DFT results

Li3AsSe4 (#31)
functional: r2SCAN
electron density of states mass: 1.8 m_e
effective density of conduction states at 300 K: 6.1e+19 per cm³
distance to the next conduction band: 0.00 eV
hole mass: 1.7 m_e
hole density of states mass: 1.5 m_e
effective density of valence states at 300 K: 4.8e+19 per cm³

C17H14N2O2 (#2)
functional: r2SCAN+rVV10
electron density of states mass: 9.8 m_e
effective density of conduction states at 300 K: 7.7e+20 per cm³
distance to the next conduction band: 0.07 eV
hole mass: 14 m_e
hole density of states mass: 12 m_e
effective density of valence states at 300 K: 1.1e+21 per cm³